AgCuLi$_{4}$Sb$_{2}$ [No. 115] | DFT-r2SCAN | magnetic moment per formula unit 0.00 μB
NbCoBa$_{4}$O$_{8}$ [No. 65] | DFT-r2SCAN | magnetic moment 0.00 μB/formula unit
FeYSr$_{2}$O$_{6}$ [No. 225] | r2SCAN+SOC (remark: another spin order may be lower) | magnetic moment 3.00 μB per formula unit
Sn$_{2}$CoCu$_{2}$Ag$_{3}$ [No. 160] | DFT-PBEsol (remark: another spin order may be lower) | total spin moment per formula unit 1.32 μB